Computed values

With DFT-PBE, we obtain for bismuth vanadate (BiVO4) in Cc, #9 a cell volume (24 atoms) of 397.4 Å³ and a volume per atom of 16.56 Å³.
With PET-OMat-S (machine-learned potential), we obtain for CdHg3STe3 in Amm2 a cell volume of 546.2 Å³ and a number of atoms in the cell of 16.
Calculations on Ba2AgBi2 in C2/m, #12 with r2SCAN+rVV10 yield a cell volume (20 atoms) of 729.2 Å³.
With SevenNet-l3i5 (machine-learned potential), we obtain for potassium hydroxide (KOH) in R3m, #160 a cell volume (hexagonal axes) of 142.0 Å³ and a number of formula units Z of 3.
With DFT-PBE, we obtain for HfTi3N4 in Pm-3m, #221 a cell volume of 82.22 Å³, a number of formula units Z of 1 and a volume per atom of 10.28 Å³.
With DFT-PBEsol, we obtain for KRb5Au2Br4 in C2/m, #12 a cell volume of 948.4 Å³ and a number of atoms in the cell of 24.
With MACE-MPA-0 (machine-learned potential), we obtain for V6GaGe in Pm-3, #200 a cell volume (Z = 1) of 107.0 Å³.
With DFT-PBEsol, we obtain for ordered CdS0.5Se0.5 in P3m1, #156 a cell volume (12 atoms) of 317.9 Å³ and a volume per atom of 26.49 Å³.
With MACE-MPA-0 (machine-learned potential), we obtain for Zn5AuCu2 in I4/mmm, #139 a cell volume (Z = 2) of 227.3 Å³.
With DFT-r2SCAN, we obtain for niobium pentoxide (Nb2O5) in Pmm2, #25 a cell volume (Z = 2) of 173.9 Å³.
Calculations on YZrTi2Si2 in P4/nmm, #129 with DFT-r2SCAN yield a cell volume of 229.7 Å³ and a number of atoms in the cell of 12.
Calculations on HfZrCN in P3m1 with DFT (LDA) yield a cell volume of 48.77 Å³, a number of formula units Z of 1 and a volume per atom of 12.19 Å³.